DFT results

* Nb3 Ni4 Ti1 [I4mm]: PET-OMat-S (machine-learned potential) cell volume V (Z = 2) 230.4 Å³
* Ni1 O5 Si1 Ti1 [P1]: r2SCAN+U unit-cell volume 332.2 Å³, number of atoms in the cell 32
* Pd1 Pt1 [C2/m]: EAM (force field) cell volume V (8 atoms) 117.9 Å³
* Ba2 Co1 O6 Te1 [P$\bar{3}$m1]: r²SCAN volume of the conventional unit cell 416.7 Å³, number of atoms in the cell 30, volume per atom 13.89 Å³
* Ca1 Cu1 O3 Sr1 [Imm2]: r2SCAN+U conventional cell volume 161.9 Å³, number of formula units Z 2
* niobium nitride [I4$_1$md]: r²SCAN unit-cell volume 86.94 Å³, number of atoms in the cell 8, volume per atom 10.87 Å³
* lanthanum yttrium oxide [P3m1]: GGA-PBE unit cell volume 76.10 Å³, number of atoms in the cell 5, volume per atom 15.22 Å³
* Ag2 Mg1 Si1 Te4 [I$\bar{4}$]: r²SCAN unit cell volume (16 atoms) 500.3 Å³, volume per atom 31.27 Å³